DFT results

Task: estimate the r²SCAN result for NaBC2O6 [C2, monoclinic].
Answer: unit cell volume 232.8 Å³ and number of atoms in the cell 20

Task: estimate the HSEsol result for W3N [P6322].
Answer: unit cell volume (Z = 2) 102.9 Å³

Q: What does r²SCAN give for rubidium europium sulfide (RbEuS2) [R-3m, rhombohedral]?
A: The unit cell volume (hexagonal axes, Z = 3) is 348.7 Å³.

Q: What does PBEsol give for Ba4Zn2PNAs2 [Pm]?
A: The unit cell volume is 277.8 Å³ and the number of formula units Z is 1.

Q: What does r²SCAN give for half-Heusler HfIrSb?
A: The unit cell volume is 250.0 Å³ and the number of atoms in the cell is 12.

Q: What does r²SCAN+rVV10 give for calcium titanium nitride (CaTiN2) [Pmmn, orthorhombic]?
A: The unit cell volume is 105.8 Å³, the number of atoms in the cell is 8 and the volume per atom is 13.23 Å³.

Q: What does Stillinger-Weber (force field) give for Cd3HgS2Te2 [R3m]?
A: The unit cell volume (hexagonal axes) is 697.6 Å³ and the number of atoms in the cell is 24.

Task: estimate the r²SCAN result for intermetallic Mn2FeCo [F-43m, cubic].
Answer: unit cell volume (Z = 4) 201.9 Å³

Task: estimate the r²SCAN result for beta-YAl3 [R-3m, rhombohedral].
Answer: unit cell volume (hexagonal axes, Z = 9) 697.3 Å³

Q: What does HSE06 give for intermetallic NbPt3 [Pm-3m, cubic]?
A: The unit cell volume (Z = 1) is 62.05 Å³ and the volume per atom is 15.51 Å³.

Q: What does r²SCAN give for barium antimonide (Ba2Sb) [I4/mmm, tetragonal]?
A: The unit cell volume (12 atoms) is 525.0 Å³.

Task: estimate the PET-OMat-S (machine-learned potential) result for scandium zirconium tantalum nitride (Sc2ZrTaN4) [P2/m, monoclinic].
Answer: unit cell volume (Z = 1) 91.04 Å³ and volume per atom 11.38 Å³